Calculated properties

Within DFT (r2SCAN), Pt4RhTa (C2/m) is found to have a cell volume (Z = 2) of 183.0 Å³ and a volume per atom of 15.25 Å³.
Within DFT (r2SCAN), Ga4P2AsSb (Cm) is found to have a cell volume V of 366.5 Å³ and a number of atoms in the cell of 16.
UMnSe3 (Cmcm) was studied in DFT (r2SCAN), where its cell volume (Z = 4) equals 462.8 Å³ and its volume per atom equals 23.14 Å³.
Within DFT-PBEsol, Nb6O (C2/m) is found to have a cell volume V of 224.1 Å³ and a number of formula units Z of 2.
Sn2CaBaO6 (P4/mmm) was studied in rigid-ion Morse (force field), where its unit-cell volume equals 134.8 Å³, its number of formula units Z equals 1 and its volume per atom equals 13.48 Å³.
Within MS-PBEl, Pd3AuW2 (Pmm2) is found to have a unit cell volume (Z = 1) of 90.26 Å³.
Within hybrid DFT (HSE06), HgMgO2 (R-3m) is found to have a conventional cell volume (hexagonal axes) of 161.9 Å³ and a number of formula units Z of 3.
Within DFT (r2SCAN), SnPtS (Pca21) is found to have a unit cell volume of 233.8 Å³, a number of atoms in the cell of 12 and a volume per atom of 19.49 Å³.
Hg2SiGeP4 (I-4) was studied in SCAN0, where its unit cell volume equals 338.7 Å³, its number of formula units Z equals 2 and its volume per atom equals 21.17 Å³.
Within PET-OMat-S (machine-learned potential), Al2PSb (P3m1) is found to have a unit-cell volume of 303.3 Å³, a number of atoms in the cell of 12 and a volume per atom of 25.27 Å³.
Within r²SCAN+rVV10, CrCs4P2Te (P2/m) is found to have a volume of the conventional unit cell (Z = 2) of 686.9 Å³.
rutile NbO2 was studied in DFT (r2SCAN), where its cell volume equals 70.64 Å³ and its number of formula units Z equals 2.
NaZnCoH6 (P312) was studied in SevenNet-0+D3(BJ) (machine-learned potential), where its conventional cell volume equals 77.40 Å³, its number of formula units Z equals 1 and its volume per atom equals 8.600 Å³.
Within GFN1-xTB (tight binding), AlB3P4 (P-43m) is found to have a volume of the unit cell of 114.7 Å³ and a number of formula units Z of 1.
Within DFT (r2SCAN), TaDyPb2O6 (Pnma) is found to have a volume of the conventional unit cell (Z = 4) of 600.0 Å³ and a volume per atom of 15.00 Å³.
Within MS2, hexagonal diamond Si is found to have a volume of the conventional unit cell (4 atoms) of 80.36 Å³.
Cr5LiS8 (P-1) was studied in DFT (r2SCAN), where its unit-cell volume (Z = 1) equals 233.8 Å³ and its volume per atom equals 16.70 Å³.
HfWSSe3 (P3m1) was studied in PBE+D3(BJ), where its cell volume equals 126.9 Å³ and its number of atoms in the cell equals 6.
Within DFT (r2SCAN), Zn6AuCuIr4 (P2/m) is found to have a cell volume V (Z = 1) of 163.9 Å³.
Within r²SCANh, Ca8Ge15MoO40 (Pm) is found to have a unit cell volume of 693.1 Å³ and a number of formula units Z of 1.
Sn2ScKO6 (Amm2) was studied in DFT-PBEsol, where its volume of the conventional unit cell (20 atoms) equals 266.2 Å³ and its volume per atom equals 13.31 Å³.
Within DFT-PBEsol, ZnScInO4 (R3m) is found to have a unit cell volume (hexagonal axes, 21 atoms) of 264.6 Å³ and a volume per atom of 12.60 Å³.
Mg3CdSnO6 (R3m) was studied in DFT-PBEsol, where its unit cell volume (hexagonal axes) equals 439.0 Å³ and its number of atoms in the cell equals 33.
Within SCAN, PbVO3Cl (Pnma) is found to have a volume of the conventional unit cell (Z = 4) of 381.6 Å³.